| compound | symmetry | functional | result |
|---|---|---|---|
| tetragonal CsNa₂TcO₄ | I-42m, tetragonal | r2SCAN | avg. spin mag. moment per Tc (own + induced) 2 μ_B |
| rhombohedral BiFeO₃ | R3m, rhombohedral | r2SCAN | avg. spin mag. moment per Fe (own + induced) 4.69 μ_B |
| Na2NiCoF6 | P21/c | r2SCAN+U | avg. spin mag. moment per Ni (own + induced) 2 μ_B; avg. spin mag. moment per Co (own + induced) 3 μ_B |
| rhombohedral K₂MnSn₃O₈ | R3m, rhombohedral | r2SCAN+U | avg. spin mag. moment per Mn (own + induced) 5 μ_B |
| tetragonal Sr₂CoScAsO₃ | P4/nmm, tetragonal | r2SCAN | avg. spin mag. moment per Co (own + induced) 0.61 μ_B |
| tetragonal V₂WMn | P4/mmm, tetragonal | r2SCAN | avg. spin mag. moment per V (own + induced) 1.18 μ_B; avg. spin mag. moment per Mn (own + induced) 2.52 μ_B |
| Pb5MnSb2O11 | Cmcm | r2SCAN+U | avg. spin mag. moment per Mn (own + induced) 5 μ_B |
| orthorhombic NiSbF | Pmn2₁, orthorhombic | r2SCAN | avg. spin mag. moment per Ni (own + induced) 1.18 μ_B |
| CaLaCr2O6 | Pmn21 | r2SCAN | avg. spin mag. moment per Cr (own + induced) 2.43 μ_B |
| Ca2CrWO6 | P-1 | r2SCAN+U | avg. spin mag. moment per Cr (own + induced) 3 μ_B; avg. spin mag. moment per W (own + induced) 1 μ_B |
| rhombohedral CaCo(SeO₄)₂ | R-3, rhombohedral | r2SCAN+U | avg. spin mag. moment per Co (own + induced) 3 μ_B |
| monoclinic YFeGa | C2/m, monoclinic | r2SCAN | avg. spin mag. moment per Fe (own + induced) 1.79 μ_B |
| orthorhombic Ca₂CoPdO₅ | Cmc2₁, orthorhombic | r2SCAN | avg. spin mag. moment per Co (own + induced) 2.88 μ_B |
| tetragonal Sc₄BiSb₂ | I-42d, tetragonal | r2SCAN | avg. spin mag. moment per Sc (own + induced) 0.74 μ_B |
| tetragonal ScFeNiGe₂ | I-4m2, tetragonal | r2SCAN | avg. spin mag. moment per Fe (own + induced) 2.83 μ_B |
| LiLa4RhO8 | Cmmm | r2SCAN | avg. spin mag. moment per Rh (own + induced) 2 μ_B |